Simulation summary

Cs₂PtSe₂ in Immm, No. 71
functional: r²SCAN+rVV10
unit cell volume: 315.8 Å³
number of formula units Z: 2

NaHf₂TaN₄ in R3̄m, No. 166
functional: r2SCAN
unit cell volume (hexagonal axes): 287.8 Å³
number of atoms in the cell: 24

trizinc tellurate in R3, No. 146
functional: r2SCAN
unit cell volume (hexagonal axes): 321.9 Å³
number of formula units Z: 3

elpasolite Cs₂NaYbCl₆
functional: PET-OMat-S (machine-learned potential)
unit cell volume (40 atoms): 1268 Å³
volume per atom: 31.69 Å³

TiMo₂TaSi₄ in Pmm2, No. 25
functional: r2SCAN
unit cell volume (Z = 1): 119.0 Å³

NaBaSb in P6̄2m, No. 189
functional: r²SCAN+rVV10
unit cell volume: 314.2 Å³
number of atoms in the cell: 9

ordered InP₀.₅As₀.₂₅Sb₀.₂₅ in Amm2, No. 38
functional: PBEsol+D3(BJ)
unit cell volume: 436.9 Å³
number of atoms in the cell: 16

Li₂CaSiSe₄ in I4̄2m, No. 121
functional: r2SCAN
unit cell volume: 360.8 Å³
number of atoms in the cell: 16